* monoclinic SrSiAs₂O₈ (space group C2/m, no. 12), (100) face, 11.8 Å film: DFT (r2SCAN) average nearest-neighbor distance 1.759 Å, separation of the film's two opposite outermost atomic planes 11.16 Å, minimum distance between any two atoms 1.651 Å